DFT results

We ran revPBE on t-HfO2 and found that its unit cell volume is 69.85 Å³ and its number of formula units Z is 2.
We ran r²SCAN on AlReO4 [C2/m] and found that its unit cell volume (24 atoms) is 233.0 Å³.
When Ag3NbO4 [I-42m] is calculated with PBEsol, the unit cell volume is 252.6 Å³ and the number of formula units Z is 2.
When SrZrN2 [R-3m] is calculated with r²SCAN, the unit cell volume (hexagonal axes) is 174.8 Å³, the number of formula units Z is 3 and the volume per atom is 14.57 Å³.
We ran HISS on Ti3Cu4 [I4/mmm] and found that its unit cell volume is 193.2 Å³ and its number of formula units Z is 2.
When ZrTi4N5 [R-3m, #166] is calculated with PET-OMat-S (machine-learned potential), the unit cell volume (hexagonal axes) is 303.5 Å³ and the number of formula units Z is 3.
We ran PET-OMAD-S (machine-learned potential) on Pb2SnMgTe4 [P-1, #2] and found that its unit cell volume (8 atoms) is 247.0 Å³.
We ran PBEsol on ScIn2GaN4 [Cm, #8] and found that its unit cell volume is 183.4 Å³ and its number of atoms in the cell is 16.
We ran PET-OMAD-S (machine-learned potential) on ZnSiN2 [P3m1, #156] and found that its unit cell volume is 41.85 Å³ and its number of atoms in the cell is 4.
We ran r²SCAN on BaSb [P-62m, #189] and found that its unit cell volume (12 atoms) is 524.8 Å³.
When ScPtGa5 [P4/mmm, #123] is calculated with r²SCAN, the unit cell volume (7 atoms) is 120.8 Å³.
When CsNi2F6 [Fd-3m, #227] is calculated with PBE+U, the unit cell volume (72 atoms) is 1094 Å³ and the volume per atom is 15.20 Å³.